DFT results

ordered Sr0.5Ca0.5Si0.25Ge0.75N (Pm) was studied in DFT-HSE06 (remark: doubtful: it includes the strain energy of another functional's geometry), where its ΔH_mix relative to SrCaGe2N2 (P21/m) and SrCaSi2N2 (P21/m) equals 8.146 meV per atom.